r2SCAN+rVV10 gives orthorhombic Ba2MgS3 (Pnma) an energy above hull of 13 meV/atom, a cohesive energy of 4.77 eV/atom and a density of 3.97 g/cm³.
LDA predicts that Ca3PBr3 (Pm-3m) (-1.5% uniaxial strain along [001], other dimensions held) has a lowest optical phonon at the zone centre (negative if imaginary) of 31.85 cm⁻¹.
r2SCAN+U gives orthorhombic NaMnF3 (Pnma) a gap slope with pressure of 13.8 meV/GPa, a calculated gap slope with log volume of -0.91 eV, a calculated least direct gap slope with log volume of -1.07 eV, a log moment slope with log volume of 0.04 and a hydrostatic bulk modulus of 66.2 GPa.
r2SCAN+SOC gives holes in triclinic Ba2BiO4 (P1) (remark: The undoped crystal's own electrons and holes change the coefficient by 10 μV/K or more up to 10¹⁹ per cm³ at 300 K, up to 10²⁰ at 600 K and up to 10²⁰ at 900 K, and the second set's often at heavier doping and lower temperature too. Those values, of which some even have their sign reversed, hang on the gap, and on giving electrons and holes the same relaxation time. r2SCAN usually makes a gap too narrow. HSE06 gives these bands a gap of 0.59 eV) a highest power factor over relaxation time (300 K) of 8.3 ×10¹⁰ W/(m K² s), a highest power factor over relaxation time (600 K) of 15 ×10¹⁰ W/(m K² s) and a highest power factor over relaxation time (900 K) of 18 ×10¹⁰ W/(m K² s).
r2SCAN+rVV10 gives monoclinic C4H10Cl4HfSe2 (P21) an electrons per atom (filled shells, Hf 5d) of 2.5, an electrons per atom (filled shells, C 2p) of 3.4, an electrons per atom (filled shells, H 1s) of 0.7, a band centre from the valence band top (filled shells, H 1s) of -5.21 eV, an electrons per atom (filled shells, Se 4p) of 4.0 and an electrons per atom (filled shells, Cl 3p) of 5.4.
PET-OMat-S (machine-learned potential) gives monoclinic Tl2HfZrS4Cl2 (Pm) a formation energy of -1.40 eV per atom.
r2SCAN+rVV10 predicts that hexagonal Sr2Mg12Ag7 (P-6) has a density of 4.34 g/cm³, an energy above competing phases of 40 meV/atom, a cohesive energy of 2.42 eV/atom and a states at Fermi level of 0.44 per eV per atom.
r²SCAN predicts that cubic CrGe (P213) (temp. 600 K) (remark: metallic, and in good metals electrons carry most of the heat; the lattice part leaves out scattering by electrons, so may be too high) has a lattice thermal conductivity of 1.9 W/(m K), an isotopically pure lattice thermal conductivity of 2.0 W/(m K), a lattice thermal conductivity in 100 nm grains of 1.6 W/(m K), a lattice thermal diffusivity of 0.70 mm²/s, an isochoric heat capacity of 2.78 MJ/(m³ K) and a heat capacity weighted anharmonic linewidth percent of frequency of 4.3.
r2SCAN+U predicts that orthorhombic BaHo2NiO5 (Immm) has a shear modulus of 79.3 GPa, a Young's modulus of 202 GPa, a Poisson ratio of 0.28, a density of 8.28 g/cm³, a hydrostatic bulk modulus of 150 GPa and a universal anisotropy index of 0.61.
r²SCAN gives monoclinic Hf3SiO8 (C2) a volume of 10.6 Å³ per atom.
r2SCAN+rVV10 predicts that Ti-terminated Ti2SnC(0001) covered by V(110) has a work of separation of 4.50 J/m², a work of adhesion (at most twice the metal's surface energy) of 4.50 J/m², a contact angle of 57 degrees and a spacing of 2.41 Å.
r²SCAN gives tetragonal Zr4MoZn3 (P4/mmm) a permittivity at 633 nm (ε1) of 5.9 and a permittivity at 633 nm (ε2) of 21.